rhombohedral Na3Y3HfSe8 (space group R-3m); r2SCAN+SOC; SOC-induced spin-splitting parameter α (conduction band): 0.00 eV Å
LaAuO2 (space group P63/mmc); r2SCAN; mean vibrational wavenumber of the La sublattice: 124 cm^-1; mean vibrational wavenumber of the Au sublattice: 85 cm^-1; mean vibrational wavenumber of the O sublattice: 394 cm^-1
orthorhombic HgCd2Te2Se (space group Cmc21); r2SCAN+rVV10, harmonic; RMS displacement of Te along one axis at 298 K (r2SCAN+rVV10): 0.153 Å
P4/mmm CoPt(001) on P63mc InN(11-20); r2SCAN+rVV10; smallest cross-interface atomic separation: 1.86 Å; interfacial dipole: -0.11 eV
α-oxovanadium(IV) sulfate, at 300 K; r2SCAN+U+rVV10; upper cut-off frequency enclosing 50% of the integrated spectral thermal conductivity κ(ω) for 100 nm grains: 119 cm^-1; upper cut-off frequency enclosing 90% of the integrated spectral thermal conductivity κ(ω) for 100 nm grains: 323 cm^-1
tetragonal Zr3NbAg2 (space group P4/mmm); MACE-MPA-0 (machine-learned potential); lowest zone-centre optic mode frequency (negative when imaginary): 62.37 cm^-1
Cu2ZnIn2S5 (space group Cm), holes; r2SCAN+SOC (remark: The undoped crystal's own electrons and holes change the coefficient by 10 μV/K or more up to 10¹⁹ per cm³ at 600 K and up to 10²⁰ at 900 K, and the second set's often at heavier doping and lower temperature too. Those values, of which some even have their sign reversed, hang on the gap, and on giving electrons and holes the same relaxation time. r2SCAN usually makes a gap too narrow. HSE06 gives these bands a gap of 1.17 eV); Seebeck coefficient α for a doping density of 1e+18/cm³ at 600 K: -82 uV/K; Seebeck coefficient α for a doping density of 1e+19/cm³ at 600 K: 343 uV/K; Seebeck coefficient α for a doping density of 1e+20/cm³ at 600 K: 205 uV/K; Seebeck coefficient α for a doping density of 1e+21/cm³ at 600 K: 68 uV/K
TaNb12In3 (space group Fm-3); r2SCAN; mean atomic volume: 18.6 Å3/atom